magnesium zinc beryllium sulfide MgZn2BeS4 (I-42m), temperature: 300
functional: Boltzmann equation in r²SCAN+rVV10
direction-averaged lattice thermal conductivity κL at room temperature from dispersion-corrected r2SCAN: 17.7 W/(m·K)
300 K lattice thermal conductivity (LTC) in the lowest-κ direction from r2SCAN Boltzmann transport calculations: 15.83 W/(m·K)
ratio of largest to smallest principal lattice thermal conductivity at room temperature from the phonon Boltzmann equation at the r²SCAN level: 1.17
average relative linewidth ⟨Γ/ω⟩ at room temperature from the r2SCAN phonon Boltzmann equation: 0.75 %
relative coherence contribution to the lattice thermal conductivity at room temperature (BTE, r2SCAN): 0.63 %

Al5Sb3As2 (Cm), biaxially strained by +2.25% in the (001) plane, cell otherwise fixed
functional: MS2
calculated energy gap: 1.48 eV

Zn4Hg3Se3Te4 (R3m), -2% equibiaxial strain in (0001)
functional: SevenNet-0 (machine-learned potential)
cell volume per atom: 29.1 Å³/atom

Tl2PdBr3Cl (Amm2)
functional: r²SCAN+rVV10
occupied Br 4p band center relative to the valence band maximum: -2.55 eV
Cl 3p PDOS per atom integrated over occupied states: 5.4
occupied Cl 3p band center relative to the valence band maximum: -3.13 eV

Fm-3m SrTe(100) on I4/mmm Sr4As2O(001), fit 2
functional: r²SCAN+rVV10 with HSE06 band edges
valence band step from Sr4As2O to SrTe: -0.659 eV
conduction band step from Sr4As2O to SrTe: -0.209 eV

lithium silver manganese chloride LiAg2MnCl6 (P1)
functional: HSE06 hybrid DFT
magnitude of the largest Mn magnetic moment within atomic spheres: 4.43 Bohr magnetons
magnitude of the largest Ag magnetic moment within atomic spheres: 0.39 Bohr magnetons
magnitude of the largest Cl magnetic moment within atomic spheres: 0.13 Bohr magnetons

Zr6ON2 (Pnnm)
functional: r2SCAN meta-GGA
g(EF): 0.70 per eV per atom

strontium magnesium fluoride Sr4Mg3F14 (P-62m)
functional: r2SCAN meta-GGA
remark: signs depend on the cell's orientation
lattice-mediated part of the Pockels coefficient r11: -0.56 pm/V

CaGeIrO5 (C2/c)
functional: r2SCAN meta-GGA
remark: elastically unstable
C46: 47.4 GPa

Fr2PI4Br (I4mm)
functional: r²SCAN+D3(BJ)-ATM
conduction-band effective mass: 0.57 m₀

LaScOSe2 (P4/nmm)
functional: vdW-DF2
E_f: -2.57 eV atom⁻¹

Ta2TeO8 (C2/m)
functional: r2SCAN meta-GGA
E_hull: 89 meV/atom
cohesive energy Ec: 5.94 eV atom⁻¹
D_calc: 6.38 g/cc
energy of formation including the spin-orbit interaction: -2.207 eV atom⁻¹

BaCu2MnBr8 (C2/m)
functional: r²SCAN+U+rVV10
E_hull: 104 meV/atom
D_calc: 4.45 g/cc

scandium palladium antimonide ScPd2Sb (Pmmn)
functional: r2SCAN meta-GGA
Sc 3d PDOS per atom integrated over occupied states: 1.8
normalized first moment of the occupied Sc 3d projected density of states about EF: -2.87 eV
Pd 4d PDOS per atom integrated over occupied states: 9.4
normalized first moment of the occupied Pd 4d projected density of states about EF: -3.55 eV
Sb 5s PDOS per atom integrated over occupied states: 1.5
normalized first moment of the occupied Sb 5s projected density of states about EF: -10.52 eV

Fddd titanium disilicide (001) covered by Fm-3m yttrium monoselenide (100), lattice match 3
functional: r²SCAN+rVV10
work of separation W_sep: 1.80 J/m2
shortest interatomic distance across the interface: 2.74 Å
ΔΦ (YSe relative to TiSi2): -0.948 eV

rubidium magnesium palladium oxide Rb2MgPd2O6 (C2/m)
functional: r²SCAN shifted to the HSE06 gap
long-wavelength refractive index: 2.24
high-frequency relative permittivity: 5.00
n at 589 nm: 2.37
long-wavelength birefringence: 0.307
double refraction for 589 nm light: 0.380
Abbe number: 11

Ca3Pt2Sn4 intermetallic (C2/m), 119Sn Mössbauer parameters
functional: r2SCAN meta-GGA
average Mössbauer isomer shift (IS) referenced to CaSnO3 or SnO2: 1.95 mm/s

Ca4Cd2As2Te3 (P-3m1)
functional: r²SCAN+rVV10
G-modulus: 30 GPa
Young's modulus (Y): 75 GPa

Fe2Co2Cu5Au3 intermetallic (Cm), -0.5% equibiaxial strain in (001)
functional: DFT (PBEsol)
longest Co bond length in the first coordination shell: 2.875 Å
ε⊥ (normal to the (001) plane): 0.676 %

TiAl7 intermetallic (P4/mmm)
functional: DFT (PBEsol)
electron-phonon-coupling-weighted log-average phonon energy: 22.4 meV
λL (clean limit): 44 nm
intrinsic coherence length ξ0: 94 nm
spread of SC gap Δ(k) over the FS: 53 %
twice the first moment of the Eliashberg function α²F(ω): 454 meV²

lanthanum manganese nickel germanide LaMnNiGe2 (I-4m2)
functional: r2SCAN meta-GGA
bare plasma frequency ωpl: 3.73 eV
√⟨v_F²⟩: 5.27 ×10⁵ m/s
product of electrical resistivity ρ and carrier mean free path λ: 21.2 ×10⁻¹⁶ Ω m²
ωp,min: 3.32 eV
maximum Drude plasma frequency: 4.43 eV
ρλ along the most favorable axis: 16.2 ×10⁻¹⁶ Ω m²

Bi2O2Se (I4/mmm), -3% equibiaxial strain in (110)
functional: B1WC
calculated minimum direct band gap: 2.298 eV
E_strained − E_unstrained: 21.77 meV/atom
average in-plane stress (tensile positive): -6.649 GPa

CsKMn2Br6 (C2/c)
functional: r²SCAN+U+rVV10
Cs 5p PDOS per atom integrated over occupied states: 6.0
occupied Cs 5p band center relative to the valence band maximum: -6.58 eV
K 3p PDOS per atom integrated over occupied states: 6.0
occupied K 3p band center relative to the valence band maximum: -11.61 eV
Mn 3d PDOS per atom integrated over occupied states: 5.2
occupied Mn 3d band center relative to the valence band maximum: -2.73 eV

CsSmMgCl6 (P312)
functional: r²SCAN+rVV10
Mg–Cl nearest-neighbor distance: 2.51 Å
Sm–Cl nearest-neighbor distance: 2.70 Å
Cs–Cl nearest-neighbor distance: 3.43 Å

chromium rhodium arsenide Cr5Rh6As (Immm)
functional: r2SCAN meta-GGA
calculated energy gap: 0.00 eV

YPt2Sn intermetallic (Cmcm)
functional: r2SCAN meta-GGA
Sn 5p PDOS per atom integrated over occupied states: 2.7
normalized first moment of the occupied Sn 5p projected density of states about EF: -3.68 eV

CaScMg4 intermetallic (C2/m)
functional: r2SCAN meta-GGA
EFG Vzz (Ca): 2.06 ×10²¹ V/m²
Ca-site field-gradient asymmetry parameter: 0.32
magnitude of the Ca quadrupole coupling constant: 2.03 MHz
max. NQR freq. (Ca): 0.430 MHz
EFG Vzz (Sc): 1.48 ×10²¹ V/m²
Sc-site field-gradient asymmetry parameter: 0.47

Hf3GeO8 (P-43m), Hf_i center
functional: DD-RSH-CAM
(+3/+4) level relative to the valence band maximum: 3.77 eV
(+3/+4) level's depth below the conduction band minimum: 3.43 eV
(+2/+3) level relative to the valence band maximum: 4.14 eV
(+2/+3) level's depth below the conduction band minimum: 3.07 eV

In4GeS4 (Pa-3), V on Ge's site
functional: r²SCAN, against HSE06's band edges
donor level below the CBM: 1.23 eV
acceptor charge transition level referenced to the VBM: 1.82 eV
depth of the defect's deepest level from the nearer band edge: 0.79 eV

Sc6Fe2Ag intermetallic (Immm)
functional: r2SCAN meta-GGA
MFA critical temperature Tc: 906 K
Curie–Weiss temperature: 906 K
magnon bandwidth: 351 meV

IrSbS4 (C2/m), electrons
functional: r²SCAN with spin–orbit coupling
remark: The undoped crystal's own electrons and holes change the coefficient by 10 μV/K or more up to 10¹⁸ per cm³ at 900 K, and the second set's often at heavier doping and lower temperature too. Those values hang on the gap, and on giving electrons and holes the same relaxation time. r2SCAN usually makes a gap too narrow. HSE06 gives these bands a gap of 1.78 eV
S at carrier concentration 1e+18 cm⁻³ and T = 600 K: -680 μV K⁻¹
S at carrier concentration 1e+19 cm⁻³ and T = 600 K: -483 μV K⁻¹
S at carrier concentration 1e+20 cm⁻³ and T = 600 K: -297 μV K⁻¹
S at carrier concentration 1e+21 cm⁻³ and T = 600 K: -143 μV K⁻¹

tantalum molybdenum silicide Ta2MoSi2 (P4/mbm)
functional: r2SCAN meta-GGA
ρλ along the worst axis: 15.9 ×10⁻¹⁶ Ω m²